Computed values

With Boltzmann equation in the hybrid HSE06, we obtain for delafossite LaCuO2 (R-3m, rhombohedral) a fractional contribution of the wave-like channel to κph at T = 300 K (BTE, HSE06 force constants) of 1.00 %, a lattice thermal conductivity anisotropy ratio κ_max/κ_min at 300 K (BTE, HSE06) of 1.69, a LTC in the most thermally resistive direction at 300 K from the phonon Boltzmann equation at the HSE06 level of 14.33 W/(m K), a mean relative phonon linewidth at 300 K (BTE, HSE06) of 2.70 %, an orientationally averaged κph at T = 300 K from the BTE with HSE06 force constants of 17.64 W/(m K) and an isotropically averaged κph for 20 nm grains at 300 K at the HSE06 level of 3.73 W/(m K).
Calculations on rhombohedral ZnAl4As4S (R3m, rhombohedral) with Boltzmann equation in the hybrid HSE06 yield a fractional contribution of the wave-like channel to κph at T = 300 K (BTE, HSE06 force constants) of 1.00 %, a lattice thermal conductivity anisotropy ratio κ_max/κ_min at 300 K (BTE, HSE06) of 1.19, a LTC in the most thermally resistive direction at 300 K from the phonon Boltzmann equation at the HSE06 level of 18.13 W/(m K), a mean relative phonon linewidth at 300 K (BTE, HSE06) of 0.80 % and an average lattice thermal conductivity at 300 K (HSE06) of 20.41 W/(m K).
Calculations on orthorhombic TiSn3O8 (Immm, orthorhombic) with Boltzmann equation in the hybrid HSE06 yield a fractional contribution of the wave-like channel to κph at T = 300 K (BTE, HSE06 force constants) of 2.00 %, a lattice thermal conductivity anisotropy ratio κ_max/κ_min at 300 K (BTE, HSE06) of 1.50, a lowest principal lattice thermal conductivity κ_lat at T = 300 K with the HSE06 hybrid functional of 17.3 W/(m K), a mean relative phonon linewidth at 300 K (BTE, HSE06) of 1.40 % and an orientationally averaged κph at T = 300 K from the BTE with HSE06 force constants of 20.95 W/(m K).